PET-MAD-S 1.6 (machine-learned potential) predicts that Cs3ScF6 (Fm-3m) has a unit-cell volume of 885.9 Å³ and a number of atoms in the cell of 40.
PBE gives CsNdZnTe3 (No. 63) a unit-cell volume of 944.6 Å³ and a number of atoms in the cell of 24.
BEEF-vdW gives NbCu2Ga (No. 123) a unit-cell volume of 58.17 Å³ and a number of atoms in the cell of 4.
PET-OMAD-S (machine-learned potential) predicts that Al4NAs2P (I-4) has a unit-cell volume of 292.9 Å³, a number of atoms in the cell of 16 and a volume per atom of 18.31 Å³.
r2SCAN gives Li2O (Fm-3m) a unit-cell volume of 96.36 Å³, a number of atoms in the cell of 12 and a volume per atom of 8.030 Å³.
r2SCAN+rVV10 gives Ca2Mg2CuP3 (No. 194) a unit-cell volume of 320.5 Å³ and a number of atoms in the cell of 16.
PBEsol predicts that Sr2YInSe5 (No. 36) has a unit-cell volume (Z = 4) of 963.6 Å³ and a volume per atom of 26.77 Å³.
PBE+D3(BJ) gives W2Ta2Se7Te (No. 6) a unit-cell volume of 253.1 Å³, a number of atoms in the cell of 12 and a volume per atom of 21.09 Å³.
HSE06 gives rutile SnO2 (P42/mnm) a unit-cell volume of 72.33 Å³, a number of formula units Z of 2 and a volume per atom of 12.05 Å³.
r2SCAN+SOC gives Ta3Ir5 (No. 38) a unit-cell volume (16 atoms) of 245.9 Å³.
r2SCAN gives Li2CoS2 (No. 24) a unit-cell volume of 339.4 Å³ and a number of formula units Z of 4.
r2SCAN predicts that Mg3Zn7Te10 (No. 115) has a unit-cell volume of 601.6 Å³ and a number of formula units Z of 1.
r2SCAN gives Ga3Al2Bi3Sb2 (No. 5) a unit-cell volume of 617.2 Å³ and a number of formula units Z of 2.
mBEEF gives ZnCd2 (Fm-3m) a unit-cell volume (Z = 4) of 263.7 Å³.
HSE06 gives SrAl2S4 (strontium thioaluminate) (No. 97) a unit-cell volume (Z = 2) of 331.4 Å³.
rigid-ion Morse (force field) gives SrTiO3 (strontium titanium oxide) (No. 167) (remark: doubtful) a unit-cell volume (hexagonal axes, Z = 6) of 362.1 Å³.
r2SCAN+U predicts that NiSeO4 (nickel selenate) (No. 63) has a unit-cell volume of 280.6 Å³, a number of formula units Z of 4 and a volume per atom of 11.69 Å³.
rVV10 gives CdBr2 (C2/m) (remark: doubtful: it relaxed to a cell whose proportions differ from the given one's by over 8%) a unit-cell volume (Z = 4) of 353.4 Å³.
r2SCAN+rVV10 predicts that Cs3PuO4(OH)2·3H2O (No. 15) has a unit-cell volume of 1110 Å³ and a number of formula units Z of 4.
SevenNet-l3i5 (machine-learned potential) predicts that Sc2NbZn (No. 123) has a unit-cell volume (4 atoms) of 79.82 Å³ and a volume per atom of 19.95 Å³.
r2SCAN gives MgHf5N6 (No. 12) a unit-cell volume (Z = 2) of 273.1 Å³ and a volume per atom of 11.38 Å³.
PBEsol gives Sc6CuAuIn4 (No. 139) a unit-cell volume of 489.3 Å³, a number of formula units Z of 2 and a volume per atom of 20.39 Å³.
WC gives Ga2PAs (P21/m) a unit-cell volume (8 atoms) of 175.7 Å³ and a volume per atom of 21.96 Å³.
r2SCAN+rVV10 gives BiSc6Se4 (No. 63) a unit-cell volume of 944.7 Å³, a number of atoms in the cell of 44 and a volume per atom of 21.47 Å³.
r2SCAN predicts that CaV2Ga4 (No. 139) has a unit-cell volume of 235.5 Å³, a number of atoms in the cell of 14 and a volume per atom of 16.82 Å³.
SevenNet-0 (machine-learned potential) gives NaSbS2 (P4/mmm) a unit-cell volume of 87.04 Å³, a number of formula units Z of 1 and a volume per atom of 21.76 Å³.
HSEsol gives PbSi3CGe3 (No. 25) a unit-cell volume of 158.5 Å³ and a number of formula units Z of 1.
r2SCAN predicts that Sm3O3(AsO4) (No. 14) has a unit-cell volume (44 atoms) of 633.2 Å³ and a volume per atom of 14.39 Å³.
PBEsol predicts that FrScO2 (No. 122) has a unit-cell volume (Z = 4) of 333.7 Å³.
LDA gives LaSb2O4Cl (No. 123) a unit-cell volume (8 atoms) of 126.2 Å³ and a volume per atom of 15.78 Å³.
LAK gives Nb3Ti2N5 (No. 139) a unit-cell volume (Z = 2) of 211.4 Å³.
HSE06 gives BaLa2O4 (R3m) a unit-cell volume (hexagonal axes, 168 atoms) of 3420 Å³ and a volume per atom of 20.36 Å³.